## Rb4La3NpSe8 (R-3m, rhombohedral)
r2SCAN+rVV10 results
hole mass (in the ab plane): 2.0 m_e
hole mass (along c): 27 m_e

## Cs2NbF6 (Cmcm, orthorhombic)
r²SCAN results
hole mass (along a): 9.9 m_e

## Ag2PuCl6 (P21/c)
r2SCAN+rVV10 results
hole mass (at 7° from a): 2.0 m_e
hole mass (at 7° from the normal to the ab plane): 6.2 m_e
hole mass (along b): 6.7 m_e

## CuC8H16S4Br (I4, tetragonal)
r2SCAN+rVV10 results
hole mass (in the ab plane): 16 m_e

## Cs3PaTe8 (I-42m, tetragonal)
r2SCAN+rVV10 results
hole mass (in the ab plane): 1.1 m_e
hole mass (along c): 1.1 m_e

## NaSrCuS2 (P2/c, monoclinic)
r²SCAN results
hole mass (at 7° from a): 0.85 m_e
hole mass (along b): 1.6 m_e
hole mass (at 7° from the normal to the ab plane): 1.6 m_e

## SrPtSeO6 (P312, trigonal)
r²SCAN results
hole mass (in the ab plane): 9.6 m_e
hole mass (along c): 5.1 m_e

## Sr2CuF8 (P-1, triclinic)
r²SCAN results
hole mass (at 28° from [11−1]): 1.4 m_e
hole mass (at 3° from [1−1−1]): 22 m_e

## Na2BaV2O7 (R32)
r²SCAN results
hole mass (in the ab plane): 11 m_e
hole mass (along c): 6.3 m_e

## ZrIBr (P2_1/m, monoclinic)
r2SCAN+rVV10 results
hole mass (at 18° from [10−1]): 0.55 m_e
hole mass (along b): 1.1 m_e
hole mass (at 14° from [101]): 1.2 m_e

## Cu5O2(AsO4)2 (P-1)
r²SCAN results
hole mass (at 24° from c): 2.7 m_e
hole mass (at 48° from a): 4.7 m_e

## Ba2LaCu5S6 (C2/m)
r²SCAN results
hole mass (along b): 0.62 m_e
hole mass (at 19° from the normal to the ab plane): 2.6 m_e
hole mass (at 19° from a): 4.7 m_e